Task: estimate the r²SCAN+rVV10 result for rhombohedral sodium lithium zinc phosphide (NaLi2Zn3P3) [R3m, No. 160].
Answer: conventional cell volume (hexagonal axes, Z = 3) 426.6 Å³

Q: What does r2SCAN meta-GGA give for orthorhombic Ca-Cu-Zn-Al compound CaCu2ZnAl [Imm2, No. 44]?
A: The cell volume is 174.4 Å³ and the number of atoms in the cell is 10.

Q: What does PET-OMat-S (machine-learned potential) give for cubic Ru-Cu compound RuCu2 [Fm-3m, No. 225]?
A: The volume of the unit cell is 187.6 Å³, the number of atoms in the cell is 12 and the volume per atom is 15.63 Å³.

Task: estimate the r²SCAN+rVV10 result for cubic TbPo [Fm-3m, No. 225].
Answer: unit cell volume (8 atoms) 249.7 Å³

Q: What does GFN1-xTB (tight binding) give for monoclinic Bi4STe5 [Cm, No. 8]?
A: The volume of the unit cell is 576.0 Å³ and the number of formula units Z is 2.

Q: What does GGA-PBE give for PdGa [P213]?
A: The unit cell volume is 122.1 Å³ and the number of formula units Z is 4.

Q: What does SCAN give for tetragonal Cu2MgGeSe4 [I-4, No. 82]?
A: The volume of the conventional unit cell is 359.8 Å³ and the number of formula units Z is 2.

Q: What does r2SCAN meta-GGA give for monoclinic Cd2Rb2OSe2 [C2/m, No. 12]?
A: The unit-cell volume (14 atoms) is 381.3 Å³.

Task: estimate the rev-vdW-DF2 result for body-centered cubic Ag.
Answer: cell volume (2 atoms) 34.63 Å³

Q: What does PET-OMat-S+D3(BJ) (machine-learned potential) give for K2ZrCl2I4 [C2/m]?
A: The unit cell volume (Z = 2) is 644.8 Å³.

Q: What does r²SCAN+rVV10 give for cubic vanadium iodide (VI2) [Fd-3m, No. 227]?
A: The unit cell volume is 1531 Å³ and the number of formula units Z is 16.

Q: What does PET-OMat-S (machine-learned potential) give for triclinic K3NaAg2SbBi [P1, No. 1]?
A: The cell volume V is 548.4 Å³ and the number of atoms in the cell is 16.

Task: estimate the BEEF-vdW result for rhombohedral CdLaPS [R-3m, No. 166].
Answer: volume of the unit cell (hexagonal axes) 613.6 Å³, number of atoms in the cell 24 and volume per atom 25.57 Å³

Q: What does GGA-PBEsol give for tetragonal Ti-W-Ru-Al compound TiW2Ru5Al2 [P4/mmm, No. 123]?
A: The volume of the unit cell is 139.1 Å³ and the number of formula units Z is 1.

Q: What does GGA-PBE give for cubic potassium niobium oxide (KNbO3) [Pm-3m, No. 221]?
A: The unit cell volume (5 atoms) is 65.24 Å³.

Q: What does r2SCAN meta-GGA give for Mg6S2Se3Te [Pm]?
A: The volume of the conventional unit cell (12 atoms) is 312.2 Å³.